* HfV3B8 (hafnium vanadium boride) (P6/mmm): DFT-HSE06 (remark: doubtful: it includes the strain energy of another functional's geometry) formation enthalpy -0.85 eV/atom
* CaBeSi (F-43m): DFT-PBEsol mean atomic volume 19.9 Å³/atom
* Pb3Zr deposited on a-Al2O3: DFT-r2SCAN (remark: a learned potential made the glass; this method failed a lab check: effective work function on HfO₂) effective metal work function 3.91 eV
* CrIr3 (Pm-3m): DFT-r2SCAN density ρ 18.93 g/cm^3, E_compound − E_competing phases -38 meV atom⁻¹, cohesive energy 6.46 eV/atom, Fermi-level density of states 0.70 per eV per atom
* LaF3 (lanthanum fluoride) (Pmmn): DFT-r2SCAN elastic shear modulus 31 GPa, Young's modulus (Y) 83 GPa; vs experiment: LaF3 (P-3c1): shear modulus = 46 GPa, Young's modulus = 120 GPa
* Ag2BiAsO6 (C2), +1.2% [100] uniaxial strain: PET-OMat-S (machine-learned potential) (remark: without LO-TO splitting) ω_max(Γ) 590 cm-1
* RbNd2CuSeS3 (Cmcm): r2SCAN+rVV10 mh* along a 0.40 m₀, hole mass parallel to the c-axis 1.4 m₀, effective hole mass parallel to b 5.4 m₀
* CsDy2Ag3Te5 (Cmcm): r2SCAN+rVV10 Pugh's ratio B/G 1.96, longitudinal acoustic velocity 3.06 km/s, shear wave velocity 1.69 km/s, mean sound speed 1.88 km/s, TD 179 K, lower limit of lattice thermal conductivity 0.36 W/(m·K)
* Ca-Mg compound Ca5Mg6 (C2/m): DFT-r2SCAN Fermi-level DOS projected onto Ca 3d orbitals (per eV per Ca atom) 0.72
* Mg-Rh-Al compound MgRh2Al (Fm-3m): DFT-r2SCAN number of 4d electrons per rhodium atom in filled states 8.6, occupied Rh 4d band center relative to the Fermi level -2.31 eV, number of 3p electrons per aluminum atom in filled states 2.3, occupied Al 3p band center relative to the Fermi level -3.38 eV
* InSeS (P21/c), electrons: HSE06 + spin-orbit coupling (S²σ/τ)_max at T = 300 K 7.0 ×10¹⁰ W/(m K² s), (S²σ/τ)_max at T = 600 K 17 ×10¹⁰ W/(m K² s), (S²σ/τ)_max at T = 900 K 25 ×10¹⁰ W/(m K² s)
* NdAu2Ge2 (I4/mmm): DFT-r2SCAN density of states at the Fermi energy 0.25 per eV per atom
* Fr6SnCl8 (R-3): DFT-HSE06 calculated minimum direct energy gap 4.58 eV, calculated Eg^SOC 4.52 eV, calculated smallest same-k valence-to-conduction gap with SOC 4.52 eV
* Ti-Rh compound TiRh5 (Cmmm), -1% [001] uniaxial strain: WC density of states within about 0.2 eV of the Fermi energy 1.090 states/eV per atom
* Ca3Al2N4 (C2/c), interstitial Al: r2SCAN with HSE06 band edges trap level Et − Ev (-/0) 3.71 eV, trap depth Ec − Et (-/0) 0.04 eV
* Nb-Ru-Pd compound Nb14RuPd (Cmmm): DFT-r2SCAN Fermi-level DOS projected onto Nb 4d orbitals (per eV per Nb atom) 0.85, Fermi-level DOS projected onto Ru 4d orbitals (per eV per Ru atom) 0.49, Fermi-level DOS projected onto Pd 4d orbitals (per eV per Pd atom) 0.35